Calculated properties

PET-OMat-S (machine-learned potential) run on InAl4P5 [R3m, rhombohedral] finished: unit cell volume (hexagonal axes) = 656.9 Å³, number of formula units Z = 3, volume per atom = 21.90 Å³
r2SCAN+rVV10 run on TlIn3F6 [P4/mmm] finished: unit cell volume (10 atoms) = 175.1 Å³
GGA-PBEsol run on Nb3Mo [Fm-3m, cubic] finished: unit cell volume = 268.8 Å³, number of formula units Z = 4
HSE run on HfCuGeSi [P4/nmm, tetragonal] finished: unit cell volume (Z = 2) = 125.8 Å³, volume per atom = 15.73 Å³
r2SCAN+D3(BJ)-ATM run on Na2LaSbTe3S [Pm, monoclinic] finished: unit cell volume = 246.3 Å³, number of atoms in the cell = 8
GGA-PBEsol run on WHfTiS6 [P312, trigonal] finished: unit cell volume (9 atoms) = 170.1 Å³
mBEEF run on Cs2Sn2Cl5I [Amm2] finished: unit cell volume = 764.4 Å³, number of formula units Z = 2, volume per atom = 38.22 Å³
PBE+D3(BJ) run on SrPbF4 [P4/nmm, tetragonal] finished: unit cell volume = 199.6 Å³, number of formula units Z = 2
OFR2 run on Ag6CdIn [P4/mmm, tetragonal] finished: unit cell volume (8 atoms) = 141.2 Å³, volume per atom = 17.66 Å³
r²SCAN run on fluorite-type strontium chloride [Fm-3m, cubic] finished: unit cell volume = 342.0 Å³, number of atoms in the cell = 12
N12 run on RbAgO2 [Pmmm, orthorhombic] finished: unit cell volume = 69.97 Å³, number of formula units Z = 1
r²SCAN run on Ag3S8 [R-3] finished: unit cell volume (hexagonal axes) = 684.1 Å³, number of formula units Z = 3
PET-OMat-S (machine-learned potential) run on YCr2Ge2 [I4/mmm, tetragonal] finished: unit cell volume = 168.2 Å³, number of atoms in the cell = 10, volume per atom = 16.82 Å³
GGA-PBEsol run on hexagonal cadmium sulfide finished: unit cell volume = 99.27 Å³, number of atoms in the cell = 4, volume per atom = 24.82 Å³
GGA-PBEsol run on La2Ag17 [R-3m, rhombohedral] finished: unit cell volume (hexagonal axes, 57 atoms) = 1088 Å³, volume per atom = 19.08 Å³
r²SCAN run on Na7Bi3O10 [C2, monoclinic] finished: unit cell volume (40 atoms) = 538.0 Å³, volume per atom = 13.45 Å³
r2SCAN-L run on TiRh3Al2 [Cmmm, orthorhombic] finished: unit cell volume = 334.3 Å³, number of atoms in the cell = 24, volume per atom = 13.93 Å³
GGA-PBEsol run on BeAg2SnTe3Se [P1, triclinic] finished: unit cell volume (8 atoms) = 222.9 Å³, volume per atom = 27.86 Å³
GGA-PBEsol run on ZrTa3C4 [Pm-3m, cubic] finished: unit cell volume = 90.68 Å³, number of atoms in the cell = 8
GGA-PBEsol run on BaPtCdSn2 [Imm2, orthorhombic] finished: unit cell volume = 260.5 Å³, number of formula units Z = 2
GGA-PBEsol run on Ra2TlTaO6 [Fm-3m] finished: unit cell volume (40 atoms) = 608.7 Å³, volume per atom = 15.22 Å³
SevenNet-0+D3(BJ) (machine-learned potential) run on InGaS2 [P-6m2, hexagonal] finished: unit cell volume = 189.6 Å³, number of formula units Z = 2, volume per atom = 23.70 Å³
HSE run on Sc2AgGa [Fm-3m] finished: unit cell volume = 313.6 Å³, number of atoms in the cell = 16, volume per atom = 19.60 Å³
r2SCAN0 run on rock salt cesium hydride [Fm-3m, cubic] finished: unit cell volume (Z = 4) = 259.2 Å³, volume per atom = 32.40 Å³